Computed values

| Compound | Space group | Functional | Remark | Result |
|---|---|---|---|---|
| ScCuBaTe₃ | Cmcm | r2SCAN+rVV10 | - | 11 component of the elastic stiffness tensor in Voigt notation 91.8 GPa; 12 component of the elastic stiffness tensor in Voigt notation 32.6 GPa; 13 component of the elastic stiffness tensor in Voigt notation 19.6 GPa; 22 component of the elastic stiffness tensor in Voigt notation 63.5 GPa; 23 component of the elastic stiffness tensor in Voigt notation 27.8 GPa; 33 component of the elastic stiffness tensor in Voigt notation 94.5 GPa |
| Zn₂Ni₃Mg | P4/mmm | DFT-r2SCAN | - | 11 component of the elastic stiffness tensor in Voigt notation 205 GPa; 12 component of the elastic stiffness tensor in Voigt notation 82.2 GPa; 13 component of the elastic stiffness tensor in Voigt notation 122 GPa; 33 component of the elastic stiffness tensor in Voigt notation 165 GPa; 44 component of the elastic stiffness tensor in Voigt notation 108 GPa; 66 component of the elastic stiffness tensor in Voigt notation 82.1 GPa |
| AgPd₂RhBa₈ | P2/m | DFT-r2SCAN | - | 11 component of the elastic stiffness tensor in Voigt notation 26.3 GPa; 12 component of the elastic stiffness tensor in Voigt notation 11.5 GPa; 13 component of the elastic stiffness tensor in Voigt notation 14.2 GPa; 22 component of the elastic stiffness tensor in Voigt notation 29.0 GPa; 23 component of the elastic stiffness tensor in Voigt notation 15.4 GPa; 33 component of the elastic stiffness tensor in Voigt notation 30.4 GPa |
| BeCsH₃ | C2/m | DFT-r2SCAN | - | 11 component of the elastic stiffness tensor in Voigt notation 28.4 GPa; 12 component of the elastic stiffness tensor in Voigt notation 7.8 GPa; 13 component of the elastic stiffness tensor in Voigt notation 8.5 GPa; 22 component of the elastic stiffness tensor in Voigt notation 29.3 GPa; 23 component of the elastic stiffness tensor in Voigt notation 7.6 GPa; 33 component of the elastic stiffness tensor in Voigt notation 17.9 GPa |
| GaIrTh | P6̄2m | DFT-r2SCAN | - | 11 component of the elastic stiffness tensor in Voigt notation 187 GPa; 12 component of the elastic stiffness tensor in Voigt notation 94.4 GPa; 13 component of the elastic stiffness tensor in Voigt notation 122 GPa; 33 component of the elastic stiffness tensor in Voigt notation 236 GPa; 44 component of the elastic stiffness tensor in Voigt notation 53.8 GPa |
| GaCo₄Y₄ | C2/m | DFT-r2SCAN | - | 11 component of the elastic stiffness tensor in Voigt notation 92.2 GPa; 12 component of the elastic stiffness tensor in Voigt notation 64.5 GPa; 13 component of the elastic stiffness tensor in Voigt notation 60.9 GPa; 22 component of the elastic stiffness tensor in Voigt notation 139 GPa; 23 component of the elastic stiffness tensor in Voigt notation 60.1 GPa; 33 component of the elastic stiffness tensor in Voigt notation 122 GPa |
| TiGaMgO₄ | P4₁22 | r2SCAN+U | - | 11 component of the elastic stiffness tensor in Voigt notation 324 GPa; 12 component of the elastic stiffness tensor in Voigt notation 98.5 GPa; 13 component of the elastic stiffness tensor in Voigt notation 139 GPa; 33 component of the elastic stiffness tensor in Voigt notation 287 GPa; 44 component of the elastic stiffness tensor in Voigt notation 101 GPa; 66 component of the elastic stiffness tensor in Voigt notation 66.3 GPa |
| Cs2SnAs2 | Ibam | r2SCAN+rVV10 | elastically unstable | 11 component of the elastic stiffness tensor in Voigt notation 30.6 GPa; 12 component of the elastic stiffness tensor in Voigt notation 13.8 GPa; 13 component of the elastic stiffness tensor in Voigt notation 9.1 GPa; 22 component of the elastic stiffness tensor in Voigt notation 35.8 GPa; 23 component of the elastic stiffness tensor in Voigt notation 5.5 GPa; 33 component of the elastic stiffness tensor in Voigt notation 54.6 GPa |
| Al₈Sr₁₄Ge₃ | R3̄ | DFT-r2SCAN | - | 11 component of the elastic stiffness tensor in Voigt notation 52.5 GPa; 12 component of the elastic stiffness tensor in Voigt notation 18.6 GPa; 13 component of the elastic stiffness tensor in Voigt notation 19.0 GPa; 33 component of the elastic stiffness tensor in Voigt notation 61.5 GPa; 44 component of the elastic stiffness tensor in Voigt notation 22.4 GPa; 14 component of the elastic stiffness tensor in Voigt notation -2.1 GPa |
| Al₂RhNb | P4/mmm | DFT-r2SCAN | - | 11 component of the elastic stiffness tensor in Voigt notation 319 GPa; 12 component of the elastic stiffness tensor in Voigt notation 94.9 GPa; 13 component of the elastic stiffness tensor in Voigt notation 135 GPa; 33 component of the elastic stiffness tensor in Voigt notation 237 GPa; 44 component of the elastic stiffness tensor in Voigt notation 130 GPa; 66 component of the elastic stiffness tensor in Voigt notation 66.8 GPa |
| TiBaF₅ | C2/c | r2SCAN+U | - | 44 component of the elastic stiffness tensor in Voigt notation 22.9 GPa; 55 component of the elastic stiffness tensor in Voigt notation 34.8 GPa; 66 component of the elastic stiffness tensor in Voigt notation 10.2 GPa; 15 component of the elastic stiffness tensor in Voigt notation 34.7 GPa; 25 component of the elastic stiffness tensor in Voigt notation -13.7 GPa; 35 component of the elastic stiffness tensor in Voigt notation -21.4 GPa |
| ordered W₀.₇₅Mo₀.₂₅ | R3̄m | DFT-r2SCAN | - | 11 component of the elastic stiffness tensor in Voigt notation 507 GPa; 12 component of the elastic stiffness tensor in Voigt notation 203 GPa; 13 component of the elastic stiffness tensor in Voigt notation 216 GPa; 33 component of the elastic stiffness tensor in Voigt notation 497 GPa; 44 component of the elastic stiffness tensor in Voigt notation 162 GPa; 14 component of the elastic stiffness tensor in Voigt notation 16.4 GPa |